Computed values

- CaCu3In2 (space group Cmcm): r²SCAN bare conduction-electron plasma energy E_p 4.77 eV, lowest unscreened intraband plasma energy over electric-field directions 4.38 eV, lowest-energy plasmon 11.27 eV, quasi-static Q_LSPR (−ε_1/ε_2) at 633 nm 0.47, solar absorptance at zero transmittance 28 %, luminous transmittance of a 10 nm thick film 23 %
- Sc₂Pd₃Cu₃ (space group Pmmm): r²SCAN bare conduction-electron plasma energy E_p 3.82 eV, lowest unscreened intraband plasma energy over electric-field directions 3.15 eV, lowest-energy plasmon 11.54 eV, solar absorptance at zero transmittance 43 %, luminous transmittance of a 10 nm thick film 19 %, hyperbolic spectral bandwidth Δ(ħω) 0.00 eV
- TiOsP (space group P6̄2m): r²SCAN bare conduction-electron plasma energy E_p 2.82 eV, lowest unscreened intraband plasma energy over electric-field directions 2.00 eV, lowest-energy plasmon 23.39 eV, solar absorptance at zero transmittance 46 %, luminous transmittance of a 10 nm thick film 18 %, hyperbolic spectral bandwidth Δ(ħω) 0.00 eV
- Sc₂CrAl₃ (space group P6₃/mmc): r²SCAN bare conduction-electron plasma energy E_p 2.43 eV, lowest unscreened intraband plasma energy over electric-field directions 2.25 eV, lowest-energy plasmon 15.30 eV, quasi-static Q_LSPR (−ε_1/ε_2) at 633 nm 0.02, solar absorptance at zero transmittance 43 %, luminous transmittance of a 10 nm thick film 23 %
- HfCo4Cu (space group F-43m): r²SCAN bare conduction-electron plasma energy E_p 4.22 eV, lowest-energy plasmon 9.99 eV, quasi-static Q_LSPR (−ε_1/ε_2) at 633 nm 0.40, solar absorptance at zero transmittance 36 %, luminous transmittance of a 10 nm thick film 24 %, absorptive part ε_2 of the interband dielectric function averaged from 800 to 2500 nm 53
- Au₅AlBi (space group P4/mmm): r²SCAN bare conduction-electron plasma energy E_p 6.38 eV, lowest unscreened intraband plasma energy over electric-field directions 5.80 eV, quasi-static Q_LSPR (−ε_1/ε_2) at 633 nm 1.4, solar absorptance at zero transmittance 22 %, luminous transmittance of a 10 nm thick film 30 %, hyperbolic spectral bandwidth Δ(ħω) 0.00 eV
- Sc₃Mg₄Au₄ (space group Immm): r²SCAN bare conduction-electron plasma energy E_p 3.85 eV, lowest unscreened intraband plasma energy over electric-field directions 3.00 eV, lowest-energy plasmon 11.02 eV, quasi-static Q_LSPR (−ε_1/ε_2) at 633 nm 0.64, solar absorptance at zero transmittance 34 %, luminous transmittance of a 10 nm thick film 31 %
- face-centered cubic Ac: r²SCAN bare conduction-electron plasma energy E_p 4.67 eV, lowest-energy plasmon 7.61 eV, quasi-static Q_LSPR (−ε_1/ε_2) at 633 nm 0.49, solar absorptance at zero transmittance 33 %, luminous transmittance of a 10 nm thick film 26 %, absorptive part ε_2 of the interband dielectric function averaged from 800 to 2500 nm 45
- Mg₂PtGe (space group P2₁/m): r²SCAN bare conduction-electron plasma energy E_p 5.44 eV, lowest unscreened intraband plasma energy over electric-field directions 4.40 eV, lowest-energy plasmon 16.00 eV, quasi-static Q_LSPR (−ε_1/ε_2) at 633 nm 0.24, solar absorptance at zero transmittance 40 %, luminous transmittance of a 10 nm thick film 39 %
- Y₄Pt₂Ga₅ (space group P2/m): r²SCAN bare conduction-electron plasma energy E_p 4.19 eV, lowest unscreened intraband plasma energy over electric-field directions 3.35 eV, lowest-energy plasmon 13.97 eV, quasi-static Q_LSPR (−ε_1/ε_2) at 633 nm 0.39, solar absorptance at zero transmittance 36 %, luminous transmittance of a 10 nm thick film 29 %
- LiLa₄Cd₃ (space group I4/mmm): r²SCAN bare conduction-electron plasma energy E_p 3.20 eV, lowest-energy plasmon 4.67 eV, photon-energy span of the clear window above the plasmon 0.00 eV, quasi-static Q_LSPR (−ε_1/ε_2) at 633 nm 0.36, solar absorptance at zero transmittance 40 %, luminous transmittance of a 10 nm thick film 30 %
- Pd₂Ag₅Ga (space group Pbam): r²SCAN bare conduction-electron plasma energy E_p 5.08 eV, lowest unscreened intraband plasma energy over electric-field directions 4.50 eV, quasi-static Q_LSPR (−ε_1/ε_2) at 633 nm 1.5, solar absorptance at zero transmittance 27 %, luminous transmittance of a 10 nm thick film 41 %, hyperbolic spectral bandwidth Δ(ħω) 0.00 eV
- full-Heusler LiPd₂Ge: r²SCAN bare conduction-electron plasma energy E_p 7.23 eV, lowest-energy plasmon 14.68 eV, quasi-static Q_LSPR (−ε_1/ε_2) at 633 nm 1.3, solar absorptance at zero transmittance 29 %, luminous transmittance of a 10 nm thick film 56 %, absorptive part ε_2 of the interband dielectric function averaged from 800 to 2500 nm 13
- RhPdSi₂ (space group Pmc2₁): r²SCAN bare conduction-electron plasma energy E_p 3.97 eV, lowest unscreened intraband plasma energy over electric-field directions 2.61 eV, lowest-energy plasmon 19.99 eV, solar absorptance at zero transmittance 53 %, luminous transmittance of a 10 nm thick film 27 %, hyperbolic spectral bandwidth Δ(ħω) 0.00 eV
- Y₄GeSb₂As (space group P2/m): r²SCAN+rVV10 bare conduction-electron plasma energy E_p 3.25 eV, lowest unscreened intraband plasma energy over electric-field directions 3.10 eV, lowest-energy plasmon 15.38 eV, solar absorptance at zero transmittance 58 %, luminous transmittance of a 10 nm thick film 48 %, hyperbolic spectral bandwidth Δ(ħω) 0.00 eV
- Zr₃PdC (space group Cmcm): r²SCAN bare conduction-electron plasma energy E_p 2.76 eV, lowest unscreened intraband plasma energy over electric-field directions 2.22 eV, lowest-energy plasmon 6.83 eV, quasi-static Q_LSPR (−ε_1/ε_2) at 633 nm 0.13, solar absorptance at zero transmittance 44 %, luminous transmittance of a 10 nm thick film 31 %
- Y5MgIn6 (space group Immm): r²SCAN bare conduction-electron plasma energy E_p 2.85 eV, lowest unscreened intraband plasma energy over electric-field directions 2.61 eV, lowest-energy plasmon 12.28 eV, solar absorptance at zero transmittance 41 %, luminous transmittance of a 10 nm thick film 21 %, hyperbolic spectral bandwidth Δ(ħω) 0.00 eV
- Nb3CrMn2 (space group P4/mmm): r²SCAN bare conduction-electron plasma energy E_p 5.33 eV, lowest unscreened intraband plasma energy over electric-field directions 5.00 eV, lowest-energy plasmon 11.07 eV, solar absorptance at zero transmittance 40 %, luminous transmittance of a 10 nm thick film 11 %, hyperbolic spectral bandwidth Δ(ħω) 0.00 eV
- Ba4YSn3O12 (space group Im-3m): r²SCAN bare conduction-electron plasma energy E_p 1.31 eV, lowest-energy plasmon 0.75 eV, photon-energy span of the clear window above the plasmon 0.00 eV, solar absorptance at zero transmittance 90 %, luminous transmittance of a 10 nm thick film 97 %, absorptive part ε_2 of the interband dielectric function averaged from 800 to 2500 nm 0.74
- BaNi5 (space group P6/mmm): r²SCAN bare conduction-electron plasma energy E_p 3.77 eV, lowest unscreened intraband plasma energy over electric-field directions 3.60 eV, lowest-energy plasmon 16.92 eV, quasi-static Q_LSPR (−ε_1/ε_2) at 633 nm 0.29, solar absorptance at zero transmittance 40 %, luminous transmittance of a 10 nm thick film 25 %